Calculated properties

compound	space group	functional	result
Nb12MoIn3	Pmmm	r²SCAN	unit cell volume (Z = 1) 294.6 Å³
SbSiSe	P4/nmm	rev-vdW-DF2	cell volume 135.7 Å³; number of atoms in the cell 6; volume per atom 22.62 Å³
KBiN2	Fd-3m	r²SCAN	unit cell volume (32 atoms) 854.2 Å³
Ba2CaWO6	Fm-3m	PET-OMAD-S (machine-learned potential)	volume of the conventional unit cell (Z = 4) 586.1 Å³; volume per atom 14.65 Å³
K2CdGeS4	I-4	r²SCAN	unit cell volume (16 atoms) 432.8 Å³
VMo3N4	P63mc	r²SCAN	volume of the unit cell 156.8 Å³; number of atoms in the cell 16
CoNi2Si6	Immm	SevenNet-0 (machine-learned potential)	volume of the unit cell 237.6 Å³; number of atoms in the cell 18
HgCdSiTe4	P-421m	r²SCAN	cell volume (Z = 2) 486.9 Å³
KAg(NO3)F	P212121	r²SCAN	unit cell volume 422.5 Å³; number of atoms in the cell 28; volume per atom 15.09 Å³
Ga6P5As	P-4m2	GFN1-xTB (tight binding)	unit cell volume (Z = 1) 272.9 Å³; volume per atom 22.74 Å³
BaZn2Al5	Immm	PET-MAD-S 1.6 (machine-learned potential)	cell volume V 317.6 Å³; number of atoms in the cell 16; volume per atom 19.85 Å³
SbI3Cl7F	P1	PBE+D3(BJ)	conventional cell volume 376.0 Å³; number of formula units Z 1; volume per atom 31.33 Å³
V2MoO7	P-1	r2SCAN+U+rVV10	unit cell volume 274.6 Å³; number of atoms in the cell 20
Cs3SeO4H	P-43m	HSE	conventional cell volume (Z = 1) 232.6 Å³; volume per atom 25.85 Å³
ilmenite-type LiNbO3	-	PET-OMat-S (machine-learned potential)	unit cell volume (hexagonal axes) 348.5 Å³; number of formula units Z 6
demicheleite-(Cl) (BiSCl)	Pnma	PET-MAD-S 1.6+D3(BJ) (machine-learned potential)	cell volume V (Z = 4) 309.0 Å³
BaCe(BO3)2	R-3	r²SCAN	unit cell volume (hexagonal axes) 434.1 Å³; number of formula units Z 3
CrFe3Ru4	P4/mmm	r²SCAN	conventional cell volume 104.7 Å³; number of atoms in the cell 8; volume per atom 13.09 Å³
Hf3Pd5	P4/mmm	r²SCAN	conventional cell volume (Z = 1) 137.4 Å³
Ba4PuRu3O12	R-3m	r2SCAN+U	conventional cell volume (hexagonal axes) 876.0 Å³; number of atoms in the cell 60; volume per atom 14.60 Å³
LiSc4Ir2	R-3m	HSE	unit-cell volume (hexagonal axes) 401.1 Å³; number of formula units Z 3
Pd3CuZn6	P21/m	r²SCAN	cell volume 273.6 Å³; number of atoms in the cell 20
NaCl-type SrSe	-	WC	volume of the unit cell (8 atoms) 239.4 Å³
GeMo2N4	Cm	r²SCAN	volume of the unit cell 939.1 Å³; number of formula units Z 12
MoRuCo	P63/mmc	r²SCAN	unit cell volume 78.13 Å³; number of formula units Z 2
Sr32Ge8N31Cl	P1	r2SCANh	unit cell volume (Z = 1) 1313 Å³
Zr2CN	P-3m1	GGA-PBE	unit cell volume (Z = 3) 151.5 Å³; volume per atom 12.63 Å³
In2BPSb2	C2/m	GGA-PBE	volume of the unit cell (24 atoms) 588.1 Å³
KNaCd2BiAs	Imm2	PET-OMat-S (machine-learned potential)	volume of the conventional unit cell (24 atoms) 734.5 Å³; volume per atom 30.60 Å³
SrCa2N2	P-3m1	GGA-PBEsol	unit-cell volume 90.35 Å³; number of atoms in the cell 5
ZrPtIn2	Cmcm	r²SCAN	unit-cell volume (Z = 4) 326.4 Å³
La2Ni4Ge3Sb	P-4m2	r²SCAN	unit cell volume (Z = 1) 178.7 Å³; volume per atom 17.87 Å³